Task: estimate the HSE06+D3(BJ) result for ordered HfSe2Br1.5Cl0.5 (P1, #1).
Answer: directionally averaged hole effective mass (harmonic mean) 1.470 m₀, frequency of the highest optical mode at Γ in the computed cell 329.3 cm-1 and mixing energy relative to HfSe2Cl2 and HfSe2Br2 in the P-1 structure 2.682 meV per atom

Task: estimate the optB86b-vdW result for BaMg2S3 (Immm, #71).
Answer: directionally averaged hole effective mass (harmonic mean) 0.514 m₀

Task: estimate the LDA result for HfSn4Se10 (P-3m1, #164) ((0001) in-plane biaxial strain of +1%, no out-of-plane cell relaxation).
Answer: directionally averaged hole effective mass (harmonic mean) 0.701 m₀

Task: estimate the rVV10 result for a nanosheet of PbGe2Br6 (C2/m, #12) (1 layer thick).
Answer: directionally averaged hole effective mass (harmonic mean) 1.446 m₀

Q: What does v2-sregTM give for BaSrGeSe4 (Pm)?
A: The directionally averaged hole effective mass (harmonic mean) is 0.499 m₀.

Q: What does r²SCAN+D3(BJ) give for C8H12S4 (P-1) (at 3 GPa) (remark: doubtful)?
A: The directionally averaged hole effective mass (harmonic mean) is 2.508 m₀.

Task: estimate the r2SCAN result for RbZnInCl6 (P312).
Answer: directionally averaged hole effective mass (harmonic mean) 2.754 m₀, Hill shear modulus 8.31 GPa, aggregate Young's modulus Y (VRH) 21.92 GPa, C11 43.05 GPa and C12 20.23 GPa

Q: What does rev-vdW-DF2 give for C26H10N4S4 (P-1, #2) (remark: doubtful)?
A: The directionally averaged hole effective mass (harmonic mean) is 3.186 m₀.

Q: What does SG4 give for Mg2SnZnO4 (Pmm2, #25)?
A: The directionally averaged hole effective mass (harmonic mean) is 0.843 m₀.

Q: What does PBEsol+D3 give for Mg2Al2S3Te2 (P-3m1, #164)?
A: The directionally averaged hole effective mass (harmonic mean) is 0.354 m₀.

Q: What does TASK give for Ba2LaAcO4Br2 (Amm2, #38) (remark: doubtful)?
A: The directionally averaged hole effective mass (harmonic mean) is 5.048 m₀.

Task: estimate the r²SCAN+D3(BJ) result for a sheet of YBr3 (R-3) (3 layers).
Answer: directionally averaged hole effective mass (harmonic mean) 4.593 m₀

Q: What does PBEsol give for Ba2Y2O5 (C2/m, #12)?
A: The directionally averaged hole effective mass (harmonic mean) is 1.321 m₀, the Hill shear modulus is 43.80 GPa, the aggregate Young's modulus Y (VRH) is 115.8 GPa, the Poisson's ratio νH in the Hill approximation is 0.322 and the longitudinal wave velocity of the polycrystalline aggregate is 5.361 km/s.

Task: estimate the r2SCAN result for HgCd4SSe4 (R3m).
Answer: directionally averaged hole effective mass (harmonic mean) 0.174 m₀

Task: estimate the mTASK result for MgZnS2 (P3m1) (2 + 2 superlattice).
Answer: directionally averaged hole effective mass (harmonic mean) 0.676 m₀

Q: What does r2SCAN give for Cs2ZrCl4Br2 (C2/m) (remark: doubtful)?
A: The directionally averaged hole effective mass (harmonic mean) is 2.925 m₀.